Task: estimate the r2SCAN meta-GGA result for Cu4Pd4La3 (space group Immm, #71).
Answer: Re εr at 633 nm wavelength -0.52 and imaginary part of the dielectric constant at a wavelength of 633 nm 17

Task: estimate the DD-RSH-CAM result for BiK2CsO4 (space group I-42m, #121) (at 5 GPa).
Answer: calculated band-gap energy 5.57 eV

Task: estimate the r²SCAN+rVV10 result for ScSbTe3 (space group P3m1) (temperature: 300).
Answer: largest principal value of the r2SCAN BTE lattice thermal conductivity tensor at room temperature 3.79 W m⁻¹ K⁻¹, isotope-pure κph at room temperature, averaged over directions (BTE, r2SCAN) 2.81 W m⁻¹ K⁻¹, relative weight of four-phonon processes in the scattering of heat-conducting phonons at room temperature (r2SCAN Boltzmann transport) 7.0 %, cutoff MFP giving half of the total lattice thermal conductivity at room temperature by the BTE with the r2SCAN meta-GGA 32.0 nm, r2SCAN-BTE κl ∥ a at room temperature 3.79 W m⁻¹ K⁻¹ and phonon thermal conductivity along b at room temperature from r²SCAN Boltzmann transport calculations 3.79 W m⁻¹ K⁻¹

Task: estimate the r²SCAN with spin–orbit coupling result for p-type carriers in ordered CdSe0.2S0.8 (space group R3m, #160).
Answer: thermopower S with 1e+18 carriers/cm³ at 600 K 526 μV/K, thermopower S with 1e+19 carriers/cm³ at 600 K 330 μV/K, thermopower S with 1e+20 carriers/cm³ at 600 K 157 μV/K and thermopower S with 1e+21 carriers/cm³ at 600 K 59 μV/K

Task: estimate the r²SCAN+rVV10 with HSE06 band edges result for Cd on Se's site in MgCdSe2 (space group P3m1) (site 1a at 0 0 0.63, in the growth that favours it most).
Answer: formation energy for EF in the middle of the band gap 1.60 eV

Q: What does r2SCAN meta-GGA give for VTaGe4 (space group C2/m, #12)?
A: The L* value is 78, the CIELAB a* (+ red, − green) is -2, the colour coordinate b* is -1 and the chroma C* is 2.

Task: estimate the r²SCAN+rVV10 result for RbCl4F (space group C2/c, #15).
Answer: energy separation ΔE to the next valence band 0.00 eV

Q: What does r²SCAN+rVV10 with HSE06 band edges give for interstitial H in LaBi3Se6 (space group P21/m) (in the growth that favours it most)?
A: The formation energy for EF in the middle of the band gap is 1.38 eV.

Q: What does DFT-LDA give for Ga3InNP2As (space group Pmm2, #25) (+3% biaxial strain in the (001) plane, other dimensions held)?
A: The calculated band-gap energy is 0.00 eV.

Q: What does r2SCAN meta-GGA give for MgSr2SbO6 (space group Fm-3m, #225)?
A: The volume dependence of the magnetic moment, ∂ln m/∂ln V is 0.21 and the hydrostatic bulk modulus is 131 GPa.

As measured, SiO2 (amorphous) has an electron mass of 0.5 m_e (film, tunnelling effective mass, thermally grown thin oxide, Fowler-Nordheim tunnelling).
Task: estimate the GGA-PBEsol result for SiO2 (silica) (space group P2_12_12_1, #19) (+0.5% biaxial strain in the (001) plane).
Answer: CBM effective mass 0.55 m0

Task: estimate the r2SCAN meta-GGA result for Hf2PdZn6 (space group P-3m1).
Answer: Re εr at 633 nm wavelength -6.7 and imaginary part of the dielectric constant at a wavelength of 633 nm 17

Q: What does r2SCAN meta-GGA give for K4V2O7 (space group C2/m)?
A: The hole effective mass along a* is 4.6 m0, the effective mass of holes in the b direction is 5.1 m0 and the effective mass of holes in the c direction is 9.9 m0.

Q: What does r²SCAN+D3(BJ) give for a freestanding sheet of ordered WSe0.5Te1.5 (space group Pm, #6) (4 layers)?
A: The cleaving energy is 0.42 J m-2.

Task: estimate the HSE06 hybrid DFT result for a sulfur–tantalum defect pair (S(O)–Ta(Hf)) in monoclinic hafnium oxide (space group P2_1/c, #14) (remark: some electrons of S_O–Ta_Hf(-2) may be the host's own; a level of S_O–Ta_Hf may be missing).
Answer: double acceptor level (−1/−2) above Ev 5.61 eV and double acceptor level (−1/−2) below Ec 0.08 eV

Task: estimate the r²SCAN+rVV10 result for the monolayer GeSe/W(100) interface (remark: the sheet didn't stay whole).
Answer: work of adhesion W_adh for rigid separation 5.56 J m-2, work function Φ of the contact 4.20 eV and ΔE_vac on adding the sheet 0.291 eV